Crystal & Symmetry & System & Theory & Remark & Result \\
\hline
CaSnSb2 & No. 140 & - & r²SCAN+rVV10 & - & computed band gap with spin-orbit coupling 0.00 eV \\
CdxMg1−xCN2 (x = 0.733) & No. 166 & chemically disordered alloy & DFT-HSE06 & - & computed band gap with spin-orbit coupling 3.88 eV; computed least direct gap 3.93 eV; computed gap bowing 1.46 eV \\
Ba8Pd2Pt & No. 12 & - & DFT-r2SCAN & - & computed band gap with spin-orbit coupling 0.00 eV \\
Tl4Dy3ErS8 & R-3m & - & r²SCAN+rVV10 & 4f levels left out & computed band gap with spin-orbit coupling 1.54 eV \\
MgGexSi1−xAs2 (x = 0.125) & No. 122 & chemically disordered alloy & DFT-HSE06 & - & computed band gap with spin-orbit coupling 1.78 eV \\
CuCrIrO6 & No. 163 & - & DFT-r2SCAN & - & computed band gap with spin-orbit coupling 0.00 eV \\
Hf2Zr8Ti & C2/m & - & DFT-r2SCAN & - & computed band gap with spin-orbit coupling 0.00 eV \\
Nb3VSn2C2 & P3m1 & - & DFT-r2SCAN & - & computed band gap with spin-orbit coupling 0.00 eV \\
Sr2AmOsO6 & P21/c & - & DFT-r2SCAN & - & computed band gap with spin-orbit coupling 0.00 eV \\
Li4RhCuSn2 & No. 115 & - & DFT-r2SCAN & - & computed band gap with spin-orbit coupling 0.00 eV \\
AgBiCuO4 & No. 74 & - & r²SCAN+U & - & computed band gap with spin-orbit coupling 0.00 eV \\
PdPtSb4 & P21/c & - & DFT-HSE06 & - & computed band gap with spin-orbit coupling 0.00 eV \\
Cu3ZnW4O16 & No. 1 & - & r²SCAN+U & - & computed band gap with spin-orbit coupling 1.98 eV \\
Na3AgY4CdF18 & P3 & - & DFT-HSE06 & - & computed band gap with spin-orbit coupling 5.50 eV \\
Zr4ZnSb & P4/mcc & - & DFT-r2SCAN & - & computed band gap with spin-orbit coupling 0.00 eV \\
Sc6AuIn3 & No. 11 & - & DFT-r2SCAN & - & computed band gap with spin-orbit coupling 0.00 eV \\
Li4FeSbTe2O12 & No. 1 & - & DFT-HSE06 & - & computed band gap with spin-orbit coupling 3.40 eV \\
GaSn2Bi & No. 160 & - & DFT-HSE06 & - & computed band gap with spin-orbit coupling 0.00 eV \\
YTi2Ir3 & No. 123 & - & DFT-r2SCAN & - & computed band gap with spin-orbit coupling 0.00 eV \\
HfAl7 & Fm-3m & - & DFT-r2SCAN & - & computed band gap with spin-orbit coupling 0.00 eV \\
Mg2Pd5Bi & No. 55 & - & DFT-r2SCAN & - & computed band gap with spin-orbit coupling 0.00 eV \\
La6RhSb2 & P-62m & - & r²SCAN+rVV10 & - & computed band gap with spin-orbit coupling 0.00 eV \\
K2Hg2Br5 & No. 12 & - & r²SCAN+rVV10 & - & computed band gap with spin-orbit coupling 0.00 eV \\
Y2MgPt3Si4 & P-4m2 & - & DFT-r2SCAN & - & computed band gap with spin-orbit coupling 0.00 eV \\
Zr2V3Pt & P63/mmc & - & DFT-r2SCAN & - & computed band gap with spin-orbit coupling 0.00 eV \\
La2Pt9Ga & No. 65 & - & DFT-r2SCAN & - & computed band gap with spin-orbit coupling 0.00 eV \\
NiNb3F18 & No. 2 & - & DFT-HSE06 & - & computed band gap with spin-orbit coupling 3.29 eV \\
CuScxGa1−xO2 (x = 0.633) & No. 166 & chemically disordered alloy & DFT-HSE06 & - & computed band gap with spin-orbit coupling 3.24 eV; computed least direct gap 3.77 eV; computed gap bowing 1.05 eV \\
Y3RhPd2Sn3 & No. 189 & - & DFT-r2SCAN & - & computed band gap with spin-orbit coupling 0.00 eV \\
BaZnSn & No. 194 & - & DFT-HSE06 & - & computed band gap with spin-orbit coupling 0.00 eV \\
Mo(S1−xOx)2 (x = 0.128) & No. 160 & chemically disordered alloy & DFT-HSE06 & - & computed band gap with spin-orbit coupling 1.43 eV; least direct gap at the points calculated 2.22 eV; computed gap bowing -0.37 eV \\
HfZrRu & I4mm & - & DFT-r2SCAN & - & computed band gap with spin-orbit coupling 0.00 eV \\